tetragonal Ca2AuSn (P4/mmm) was studied in r2SCAN, where its mean atoms-in-molecules (AIM) basin volume for Ca equals 14.5 Å³, its mean atoms-in-molecules (AIM) basin volume for Au equals 35.3 Å³ and its mean atoms-in-molecules (AIM) basin volume for Sn equals 39.5 Å³.
Within r²SCAN+U shifted to the HSE06 gap, trigonal RaFeRuO6 (P312) is found to have a long-wavelength refractive index of 2.54, an electronic contribution to the dielectric constant of 6.43, a refractive index at a wavelength of 589 nm of 2.94, a zero-frequency electronic birefringence Δn(0) of 0.319, an optical birefringence at 589 nm of 0.580 and a lowest photon energy with direct absorption coefficient α_dir ≥ 1 μm⁻¹ of 1.92 eV.
Within vdW-DF-cx, a (0001)-oriented 1T-tantalum carbosulfide surface is found to have a γ_surf of 0.21 J/m2.
cubic CaPdF6 (Fm-3m) was studied in HLE17 (remark: doubtful), where its me* equals 2.23 m_e.
Within r²SCAN+rVV10, AsP5 (Cm) (at 300 K) is found to have an intragrain lattice thermal conductivity along a for a grain size of 100 nm of 1.6 W/(m K), a phonon thermal conductivity in the b direction inside one 100 nm grain of 28 W/(m K) and a lattice contribution to the thermal conductivity along c within one grain of size 100 nm of 3.0 W/(m K).
cubic LaFeF6 (Fm-3m) ((110)-plane biaxial strain: +1.6%, cell clamped out of plane) was studied in PBEsol, where its lowest ω_opt(Γ) (< 0 if imaginary) equals 53.41 cm⁻¹.
tetragonal BaSr2CaSb2O (I4mm) was studied in r²SCAN+rVV10, where its Ba c-axis RMS displacement at 298 K equals 0.103 Å, its root-mean-square displacement of barium perpendicular to the c axis at 298 K equals 0.110 Å, its Sr c-axis RMS displacement at 298 K equals 0.116 Å, its root-mean-square displacement of strontium perpendicular to the c axis at 298 K equals 0.090 Å, its Ca c-axis RMS displacement at 298 K equals 0.107 Å and its root-mean-square displacement of calcium perpendicular to the c axis at 298 K equals 0.136 Å.
Within r²SCAN+rVV10, triclinic C15H12N4S (P-1) is found to have a me* of 8.20 m_e.
Ba2NiIrSi2 (P-4m2) was studied in r²SCAN+rVV10, where its ħω_p equals 2.84 eV, its Fermi-surface rms average of vF equals 4.37 ×10⁵ m/s, its product of electrical resistivity ρ and carrier mean free path λ equals 27.5 ×10⁻¹⁶ Ω m², its lowest Drude plasma frequency equals 1.92 eV, its maximum plasma energy ħω_p equals 3.20 eV and its ρ × λ (best axis) equals 21.7 ×10⁻¹⁶ Ω m².
Within r2SCAN, P in place of Ge or Si at the interface of NiSi0.5Ge0.5(010) on Si0.5Ge0.5(001) (1.62×10¹⁴ per cm²) (remark: an idealized interface; this method failed its lab check) is found to have a change in n-type Schottky barrier height (doped − undoped) of -0.02 eV.
Within r²SCAN and r²SCAN+rVV10, monoclinic Au2SeS (Cm) is found to have an ωLO,max of 338 cm⁻¹.
Within HLE17, orthorhombic CsGaTe2 (Ama2) ([100]–[001] shear strain: +1.5%) (remark: doubtful) is found to have a directionally averaged hole effective mass (harmonic mean) of 1.322 m_e.